DFT results

r2SCAN run on tetragonal Hf4Cr4Si7 [No. 139] finished: E_f = -0.56 eV atom⁻¹
PET-OMat-S (machine-learned potential) run on trigonal In7Sn2 [No. 162] finished: E_f = 0.00 eV atom⁻¹
r2SCAN run on cubic LaMg2Zn [No. 216] finished: E_f = -0.21 eV atom⁻¹
r2SCAN+rVV10 run on monoclinic C5H12ClN3O2 [No. 4] finished: E_f = -0.47 eV atom⁻¹
MS2 run on Tl6SeI4 [P4/mnc] finished: E_f = -0.51 eV atom⁻¹ [measured: formation enthalpy -609.7 kJ/mol (298 K, EMF)]
r2SCAN+rVV10 run on orthorhombic LaY4Bi5 [No. 71] finished: E_f = -1.16 eV atom⁻¹
HSE06 run on NaGa4 [I4/mmm] finished: E_f = -0.15 eV atom⁻¹
LAK run on rhombohedral Cu3Ni3Li2 [No. 166], 1/1 SL (remark: doubtful: it includes the strain energy of another functional's geometry) finished: E_f = 0.10 eV atom⁻¹